[r2SCAN] SrScO in P4/nmm, no. 129: unit-cell volume = 957.2 Å³, number of formula units Z = 12